| compound | space group | case | functional | remark | result |
|---|---|---|---|---|---|
| SnIn$_{2}$Rh$_{3}$ | P-3m1, trigonal | - | DFT-r2SCAN | - | 450 nm reflectance 43 %; 550 nm reflectance 47 %; 633 nm reflectance 46 %; 650 nm reflectance 46 % |
| Al$_{2}$CoFe | P4/mmm, tetragonal | - | DFT-r2SCAN | - | plasma frequency 2.77 eV; rms Fermi velocity ⟨v_F²⟩^(1/2) 3.61 ×10⁵ m/s; ρ$_{0}$ × λ 25.4 ×10⁻¹⁶ Ω m²; lowest Drude plasma frequency 2.65 eV; ω$_{p}$,max 3.01 eV; ρ × λ (best axis) 24.0 ×10⁻¹⁶ Ω m² |
| zincblende beryllium polonide | - | 300 K | DFT-r2SCAN | - | upper cut-off frequency enclosing 50% of the integrated spectral thermal conductivity κ(ω) 58 cm^-1; upper cut-off frequency enclosing 90% of the integrated spectral thermal conductivity κ(ω) 92 cm^-1 |
| Ti$_{4}$Ag$_{2}$O$_{9}$ | C2/m, monoclinic | titanium self-interstitial | r2SCAN with HSE06 band edges | further charges may be stable | E(+3/+2) - E$_{VBM}$ 1.36 eV; E$_{CBM}$ - E(+3/+2) 1.81 eV; E(+2/+1) - E$_{VBM}$ 2.45 eV; E$_{CBM}$ - E(+2/+1) 0.72 eV |
| olivine-type InLiSiO$_{4}$ | - | - | DFT-r2SCAN | - | CBM effective mass 0.42 m₀ |
| Hf2Pt3Zn2 | C2/m | - | DFT-r2SCAN | - | magnitude of the Zn quadrupole coupling constant 17.3 MHz; maximum zinc nuclear quadrupole resonance (NQR) frequency 5.18 MHz |
| Al$_{4}$Ga$_{2}$Ag$_{3}$ | P-1, triclinic | - | DFT-r2SCAN | - | bandwidth of hyperbolic dispersion 0.00 eV; absorptive part ε$_{2}$ of the interband dielectric function averaged from 800 to 2500 nm 70 |
| CuNi$_{2}$Sb | Fm-3m, cubic | (110)-oriented surface, film thickness 8.3 Å | r2SCAN+rVV10 | - | work function φ 4.72 eV |
| In$_{3}$AgY$_{2}$ | P3m1, trigonal | - | DFT-r2SCAN | - | unscreened free-electron (Drude) plasma energy 2.21 eV; lowest unscreened intraband plasma energy over electric-field directions 1.48 eV; energy of the lowest-lying plasmon 12.03 eV; solar absorptance α$_{s}$ (opaque) 46 %; luminous transmittance of a 10 nm thick film 20 %; bandwidth of hyperbolic dispersion 0.02 eV |
| AlAu$_{5}$Li$_{2}$ | Pbam, orthorhombic | - | DFT-r2SCAN | - | mean atomic volume 15.8 Å³/atom |
| Zn$_{3}$MgSe$_{4}$ | P-4m2, tetragonal | - | DFT-r2SCAN | - | Θ$_{D}$ (elastic) 272.6 K |
| SrBiO2Br | Cmcm | Br vacancy, in the growth that favours it most | r2SCAN with HSE06 band edges | further charges may be stable | E$_{form}$ (E$_{F}$ at midgap) 0.71 eV |
| orthorhombic perovskite strontium tin oxide | Pnma, orthorhombic | - | DFT-r2SCAN | - | bulk modulus B$_{0}$ 162 GPa |
| Na2UO4 | P4/mmm | - | r2SCAN+rVV10 | - | shear modulus G 20 GPa; Young's modulus E 52 GPa |
| AuNaRb$_{2}$O | P4/mmm, tetragonal | - | SevenNet-l3i5+D3(BJ) (machine-learned potential) | without LO-TO splitting | highest optical phonon frequency at Γ 413 cm^-1 |
| HgWO$_{4}$ (mercuric tungstate) | C2/c, monoclinic | 300 K | DFT-r2SCAN | - | κ$_{L}$ along a 4.4 W/(m·K); lattice thermal conductivity along [010] 1.6 W/(m·K); lattice thermal conductivity along the c axis 3.7 W/(m·K) |